Task: estimate the r2SCAN meta-GGA result for strontianite (strontium carbonate) (SrCO3) in Pnma.
Answer: isochoric heat capacity C_V at T = 50 K 17.0 J/(mol K), isochoric heat capacity C_V at T = 100 K 45.0 J/(mol K), isochoric heat capacity C_V at T = 200 K 68.5 J/(mol K), isochoric heat capacity C_V at T = 298 K 81.0 J/(mol K), isochoric heat capacity C_V at T = 600 K 104.0 J/(mol K) and isochoric heat capacity C_V at T = 1000 K 115.5 J/(mol K)
In experiments on it, the heat capacity is 19.46 cal/(mol K) (strontianite, 298 K).

Task: estimate the r2SCAN meta-GGA result for Ca2Mg2GeSi in P4mm.
Answer: isochoric heat capacity C_V at T = 50 K 31.8 J/(mol K), isochoric heat capacity C_V at T = 100 K 85.8 J/(mol K), isochoric heat capacity C_V at T = 200 K 127.2 J/(mol K), isochoric heat capacity C_V at T = 298 K 138.6 J/(mol K), isochoric heat capacity C_V at T = 600 K 147.0 J/(mol K) and isochoric heat capacity C_V at T = 1000 K 148.8 J/(mol K)

Q: What does r2SCAN meta-GGA give for PrRhSn in P6̄2m?
A: The isochoric heat capacity C_V at T = 50 K is 35.1 J/(mol K), the isochoric heat capacity C_V at T = 100 K is 60.0 J/(mol K), the isochoric heat capacity C_V at T = 200 K is 70.5 J/(mol K), the isochoric heat capacity C_V at T = 298 K is 72.9 J/(mol K), the isochoric heat capacity C_V at T = 600 K is 74.4 J/(mol K) and the isochoric heat capacity C_V at T = 1000 K is 74.7 J/(mol K).

Task: estimate the r2SCAN meta-GGA result for half-Heusler ZrNiSn in F-43m.
Answer: isochoric heat capacity C_V at T = 50 K 16.5 J/(mol K), isochoric heat capacity C_V at T = 100 K 45.3 J/(mol K), isochoric heat capacity C_V at T = 200 K 65.1 J/(mol K), isochoric heat capacity C_V at T = 298 K 70.2 J/(mol K), isochoric heat capacity C_V at T = 600 K 73.8 J/(mol K) and isochoric heat capacity C_V at T = 1000 K 74.4 J/(mol K)